compound; symmetry; theory; result
Hg2Mg2OF6; Fd-3m, no. 227; r2SCAN meta-GGA; "electrons per atom (filled shells, Hg 5d) 9.9; band centre from the valence band top (filled shells, Hg 5d) -4.09 eV; electrons per atom (filled shells, O 2p) 5.1; band centre from the valence band top (filled shells, O 2p) -2.21 eV; electrons per atom (filled shells, F 2p) 5.8; band centre from the valence band top (filled shells, F 2p) -2.69 eV"
InMgScLa; F-43m, no. 216; r2SCAN meta-GGA; "electrons per atom (filled shells, In 5s) 1.2; band centre from the Fermi level (filled shells, In 5s) -5.59 eV; electrons per atom (filled shells, In 5p) 2.6; band centre from the Fermi level (filled shells, In 5p) -1.76 eV"
FeRu2(CO)6Cl6·3H2O; P-1, no. 2; r2SCAN+U+rVV10; "electrons per atom (filled shells, C 2p) 2.0; band centre from the valence band top (filled shells, C 2p) -6.88 eV; electrons per atom (filled shells, O 2p) 4.6; band centre from the valence band top (filled shells, O 2p) -6.34 eV; electrons per atom (filled shells, Cl 3p) 5.5; band centre from the valence band top (filled shells, Cl 3p) -2.56 eV"
GaSr3P3; Pnma, no. 62; r2SCAN+rVV10; "electrons per atom (filled shells, Ga 4s) 1.1; band centre from the valence band top (filled shells, Ga 4s) -7.08 eV; electrons per atom (filled shells, Ga 4p) 2.0; electrons per atom (filled shells, P 3p) 4.5; band centre from the valence band top (filled shells, P 3p) -1.61 eV"
SnMnO3; C2/c, no. 15; r2SCAN+U; "electrons per atom (filled shells, Mn 3d) 5.2; band centre from the valence band top (filled shells, Mn 3d) -2.48 eV; electrons per atom (filled shells, Sn 5s) 0.7; band centre from the valence band top (filled shells, Sn 5s) -7.37 eV; electrons per atom (filled shells, Sn 5p) 0.9; band centre from the valence band top (filled shells, Sn 5p) -4.87 eV"
Mg8PtIn2; Immm; r2SCAN meta-GGA; "electrons per atom (filled shells, Pt 5d) 9.5; band centre from the Fermi level (filled shells, Pt 5d) -3.56 eV; electrons per atom (filled shells, In 5s) 1.7; band centre from the Fermi level (filled shells, In 5s) -5.88 eV; electrons per atom (filled shells, In 5p) 3.9; band centre from the Fermi level (filled shells, In 5p) -2.46 eV"
Pd5AlSn; P4/mmm; r2SCAN meta-GGA; "electrons per atom (filled shells, Pd 4d) 9.4; band centre from the Fermi level (filled shells, Pd 4d) -2.71 eV; electrons per atom (filled shells, Al 3p) 1.9; band centre from the Fermi level (filled shells, Al 3p) -3.78 eV; electrons per atom (filled shells, Sn 5s) 1.4; band centre from the Fermi level (filled shells, Sn 5s) -7.68 eV"
MoWSe4; P-3m1, no. 164; r2SCAN+rVV10; "electrons per atom (filled shells, W 5d) 5.0; band centre from the valence band top (filled shells, W 5d) -3.17 eV; electrons per atom (filled shells, Mo 4d) 5.2; band centre from the valence band top (filled shells, Mo 4d) -3.07 eV; electrons per atom (filled shells, Se 4p) 4.2; band centre from the valence band top (filled shells, Se 4p) -3.66 eV"
Sc2MgHf2; P-3m1; r2SCAN meta-GGA; "electrons per atom (filled shells, Sc 3d) 1.9; band centre from the Fermi level (filled shells, Sc 3d) -0.93 eV; electrons per atom (filled shells, Hf 5d) 3.1; band centre from the Fermi level (filled shells, Hf 5d) -1.50 eV"
BaNb(PO4)2; C2/m; r2SCAN meta-GGA; "electrons per atom (filled shells, O 2p) 5.0; band centre from the valence band top (filled shells, O 2p) -5.68 eV"
CoPO4; Cmcm, no. 63; r2SCAN+U; "electrons per atom (filled shells, Co 3d) 6.8; band centre from the valence band top (filled shells, Co 3d) -4.78 eV; electrons per atom (filled shells, P 3p) 1.0; band centre from the valence band top (filled shells, P 3p) -5.34 eV; electrons per atom (filled shells, O 2p) 5.0; band centre from the valence band top (filled shells, O 2p) -3.16 eV"
Bi3Rh2; P6_3/mmc, no. 194; r2SCAN meta-GGA; "electrons per atom (filled shells, Rh 4d) 8.5; band centre from the Fermi level (filled shells, Rh 4d) -2.29 eV; electrons per atom (filled shells, Bi 6s) 1.8; band centre from the Fermi level (filled shells, Bi 6s) -11.19 eV; electrons per atom (filled shells, Bi 6p) 3.0; band centre from the Fermi level (filled shells, Bi 6p) -3.48 eV"
NpBi2Li3Se6; C2/m, no. 12; r2SCAN meta-GGA; "electrons per atom (filled shells, Bi 6s) 2.0; band centre from the valence band top (filled shells, Bi 6s) -10.67 eV; electrons per atom (filled shells, Bi 6p) 2.2; electrons per atom (filled shells, Np 6d) 1.9; electrons per atom (filled shells, Np 5f) 4.2; band centre from the valence band top (filled shells, Np 5f) -0.34 eV"
C18H14Cl2PdS2; P-1, no. 2; r2SCAN+rVV10; "electrons per atom (filled shells, Cl 3p) 5.5; band centre from the valence band top (filled shells, Cl 3p) -1.52 eV"
InRhSc; Pnma, no. 62; r2SCAN meta-GGA; "electrons per atom (filled shells, Sc 3d) 1.7; band centre from the Fermi level (filled shells, Sc 3d) -2.19 eV; electrons per atom (filled shells, Rh 4d) 8.5; band centre from the Fermi level (filled shells, Rh 4d) -2.53 eV; electrons per atom (filled shells, In 5s) 1.1; band centre from the Fermi level (filled shells, In 5s) -6.22 eV"
SrCaPt2Sn4; Amm2; r2SCAN meta-GGA; "electrons per atom (filled shells, Pt 5d) 9.1; band centre from the Fermi level (filled shells, Pt 5d) -3.73 eV; electrons per atom (filled shells, Sn 5s) 1.6; band centre from the Fermi level (filled shells, Sn 5s) -7.51 eV; electrons per atom (filled shells, Sn 5p) 2.9; band centre from the Fermi level (filled shells, Sn 5p) -3.21 eV"
Cr2Mn3O8; C2/m, no. 12; r2SCAN+U; "electrons per atom (filled shells, Mn 3d) 4.9; band centre from the valence band top (filled shells, Mn 3d) -4.15 eV; electrons per atom (filled shells, Cr 3d) 4.1; band centre from the valence band top (filled shells, Cr 3d) -2.48 eV; electrons per atom (filled shells, O 2p) 5.0; band centre from the valence band top (filled shells, O 2p) -3.84 eV"
BaSnAs2O8; C2/m, no. 12; r2SCAN meta-GGA; "electrons per atom (filled shells, Ba 5p) 5.9; band centre from the valence band top (filled shells, Ba 5p) -10.05 eV; electrons per atom (filled shells, Sn 5s) 0.6; band centre from the valence band top (filled shells, Sn 5s) -7.21 eV; electrons per atom (filled shells, Sn 5p) 0.9; band centre from the valence band top (filled shells, Sn 5p) -4.70 eV"
CoO2; C2/m, no. 12; r2SCAN+U; "electrons per atom (filled shells, Co 3d) 7.0; band centre from the Fermi level (filled shells, Co 3d) -3.58 eV; electrons per atom (filled shells, O 2p) 4.8; band centre from the Fermi level (filled shells, O 2p) -3.76 eV"
Co2La10Cs2I17; C2/m, no. 12; r2SCAN+rVV10; "electrons per atom (filled shells, Co 3d) 7.8; band centre from the valence band top (filled shells, Co 3d) -2.02 eV; electrons per atom (filled shells, I 5p) 5.3; band centre from the valence band top (filled shells, I 5p) -4.23 eV"
Ba5Dy8Zn4O21; I4/m; r2SCAN meta-GGA; "electrons per atom (filled shells, O 2p) 5.1; band centre from the valence band top (filled shells, O 2p) -1.90 eV"
BaGeS3; P2_1/c, no. 14; r2SCAN+rVV10; "electrons per atom (filled shells, Ba 5p) 6.0; band centre from the valence band top (filled shells, Ba 5p) -11.78 eV; electrons per atom (filled shells, Ge 4s) 1.2; band centre from the valence band top (filled shells, Ge 4s) -9.77 eV; electrons per atom (filled shells, Ge 4p) 2.2; electrons per atom (filled shells, S 3p) 4.8"
Ga4Pt3Y; P4/mmm, no. 123; r2SCAN meta-GGA; "electrons per atom (filled shells, Y 4d) 1.8; band centre from the Fermi level (filled shells, Y 4d) -2.75 eV; electrons per atom (filled shells, Pt 5d) 9.0; band centre from the Fermi level (filled shells, Pt 5d) -3.86 eV; electrons per atom (filled shells, Ga 4s) 1.1; band centre from the Fermi level (filled shells, Ga 4s) -7.05 eV"
CuIrCaSi2; I-4m2, no. 119; r2SCAN meta-GGA; "electrons per atom (filled shells, Ir 5d) 8.3; band centre from the Fermi level (filled shells, Ir 5d) -3.43 eV; electrons per atom (filled shells, Cu 3d) 9.7; band centre from the Fermi level (filled shells, Cu 3d) -3.82 eV; electrons per atom (filled shells, Si 3p) 3.2; band centre from the Fermi level (filled shells, Si 3p) -3.84 eV"
Ni6FeAs; P4/mmm, no. 123; r2SCAN meta-GGA; "electrons per atom (filled shells, Fe 3d) 6.5; band centre from the Fermi level (filled shells, Fe 3d) -3.94 eV; electrons per atom (filled shells, Ni 3d) 8.8; band centre from the Fermi level (filled shells, Ni 3d) -2.36 eV; electrons per atom (filled shells, As 4s) 1.7; band centre from the Fermi level (filled shells, As 4s) -12.64 eV"
CoZnSrF6; P-31c, no. 163; r2SCAN+U; "electrons per atom (filled shells, Zn 3d) 10; band centre from the valence band top (filled shells, Zn 3d) -4.04 eV; electrons per atom (filled shells, Co 3d) 7.1; band centre from the valence band top (filled shells, Co 3d) -2.05 eV; electrons per atom (filled shells, F 2p) 5.8; band centre from the valence band top (filled shells, F 2p) -3.81 eV"
Cr2NiPbO8; P-3m1, no. 164; r2SCAN+U; "electrons per atom (filled shells, Pb 6s) 1.9; band centre from the valence band top (filled shells, Pb 6s) -5.18 eV; electrons per atom (filled shells, Pb 6p) 0.7; band centre from the valence band top (filled shells, Pb 6p) -3.31 eV; electrons per atom (filled shells, Ni 3d) 8.1; band centre from the valence band top (filled shells, Ni 3d) -2.26 eV"
Au2AgV; P4/mmm, no. 123; r2SCAN meta-GGA; "electrons per atom (filled shells, V 3d) 3.9; band centre from the Fermi level (filled shells, V 3d) -1.54 eV; electrons per atom (filled shells, Ag 4d) 9.9; band centre from the Fermi level (filled shells, Ag 4d) -4.57 eV; electrons per atom (filled shells, Au 5d) 9.7; band centre from the Fermi level (filled shells, Au 5d) -4.85 eV"
CdCaSrP2; Cmc2_1, no. 36; r2SCAN+rVV10; "electrons per atom (filled shells, Cd 4d) 10; band centre from the valence band top (filled shells, Cd 4d) -8.66 eV; electrons per atom (filled shells, P 3p) 4.8; band centre from the valence band top (filled shells, P 3p) -1.79 eV"
Ga2Au6Cu; C2/m, no. 12; r2SCAN meta-GGA; "electrons per atom (filled shells, Cu 3d) 9.8; band centre from the Fermi level (filled shells, Cu 3d) -2.93 eV; electrons per atom (filled shells, Au 5d) 9.7; band centre from the Fermi level (filled shells, Au 5d) -4.81 eV; electrons per atom (filled shells, Ga 4s) 1.4; band centre from the Fermi level (filled shells, Ga 4s) -7.04 eV"
Ru10Nb3Hf3B4; Amm2, no. 38; r2SCAN meta-GGA; "electrons per atom (filled shells, Hf 5d) 2.8; band centre from the Fermi level (filled shells, Hf 5d) -2.76 eV; electrons per atom (filled shells, Nb 4d) 4.0; band centre from the Fermi level (filled shells, Nb 4d) -2.97 eV; electrons per atom (filled shells, Ru 4d) 7.2; band centre from the Fermi level (filled shells, Ru 4d) -2.89 eV"
Ba2AgHfSe5; Cmc21; r2SCAN+rVV10; "electrons per atom (filled shells, Ag 4d) 9.7; band centre from the Fermi level (filled shells, Ag 4d) -3.89 eV; electrons per atom (filled shells, Ba 5p) 6.0; band centre from the Fermi level (filled shells, Ba 5p) -12.50 eV; electrons per atom (filled shells, Hf 5d) 2.6; electrons per atom (filled shells, Se 4p) 4.9"